RbCsSc₂S₄ (space group P6̄m2, No. 187) by r²SCAN -> cell volume V 201.4 Å³, number of formula units Z 1
Os₂Ge₃ (space group P4̄c2, No. 116) by r²SCAN -> conventional cell volume 310.5 Å³, number of atoms in the cell 20, volume per atom 15.52 Å³